Calculated properties

Q: What does GGA-PBEsol give for NiCo₂Fe₅ (space group I4/mmm, No. 139)?
A: The unit cell volume (16 atoms) is 176.5 Å³.

Task: estimate the rev-vdW-DF2 result for Nb2Se5 (space group C2/c).
Answer: unit cell volume 678.0 Å³, number of atoms in the cell 28 and volume per atom 24.21 Å³

Task: estimate the GGA-PBEsol result for ZnMg₃Si₄As₈ (space group P1, No. 1).
Answer: unit cell volume 366.1 Å³ and number of formula units Z 1

Q: What does MACE-MPA-0 (machine-learned potential) give for InAl₃ (space group Pm-3m, No. 221)?
A: The unit cell volume is 75.35 Å³ and the number of formula units Z is 1.